Simulation summary

C13H14N4OS [P21] was studied in r²SCAN+rVV10, where its conventional cell volume equals 613.1 Å³, its number of formula units Z equals 2 and its volume per atom equals 9.290 Å³.
Ca2AuGa [#38] was studied in r²SCAN+SOC, where its conventional cell volume equals 204.9 Å³, its number of formula units Z equals 2 and its volume per atom equals 25.61 Å³.
LuIr4Au [#216] was studied in mBEEF, where its conventional cell volume equals 388.7 Å³ and its number of formula units Z equals 4.
CdZnSe2 [#156] was studied in LDA, where its conventional cell volume equals 387.4 Å³ and its number of formula units Z equals 4.
Within r²SCAN+rVV10, ScTi3Sb4 [#12] is found to have a conventional cell volume (Z = 2) of 363.2 Å³ and a volume per atom of 22.70 Å³.
Within r²SCAN+D4, Bi2S2BrCl [#156] is found to have a conventional cell volume of 176.0 Å³ and a number of formula units Z of 1.
Within PET-MAD-S 1.6 (machine-learned potential), Pd3P [#62] is found to have a conventional cell volume of 234.0 Å³ and a number of formula units Z of 4.
MgZnO2 [I41/amd] was studied in SevenNet-l3i5 (machine-learned potential), where its conventional cell volume (16 atoms) equals 159.0 Å³.
cotunnite-type lead bromide [#62] was studied in r²SCAN+rVV10, where its conventional cell volume (12 atoms) equals 362.4 Å³.
Within MACE-MPA-0 (machine-learned potential), CsRb3Rh2Sb4 [Amm2] is found to have a conventional cell volume of 730.7 Å³, a number of atoms in the cell of 20 and a volume per atom of 36.54 Å³.
Within HSE06, Hf5NbB4 [#83] is found to have a conventional cell volume of 142.9 Å³ and a number of atoms in the cell of 10.
Within HISS, Ti2MoNi [Cmmm] is found to have a conventional cell volume of 115.9 Å³ and a number of atoms in the cell of 8.
Within vdW-DF3-opt2, α-aluminum oxyhydroxide is found to have a conventional cell volume of 118.7 Å³, a number of formula units Z of 4 and a volume per atom of 7.420 Å³.
Within r²SCAN, Cu2MgO4 [#141] is found to have a conventional cell volume (28 atoms) of 314.6 Å³.
Within GGA-PBEsol, AuNi3Sn4 [#12] is found to have a conventional cell volume of 291.1 Å³, a number of formula units Z of 2 and a volume per atom of 18.19 Å³.
Mo2CuC [P63/mmc] was studied in GGA-PBEsol, where its conventional cell volume equals 100.7 Å³, its number of formula units Z equals 2 and its volume per atom equals 12.59 Å³.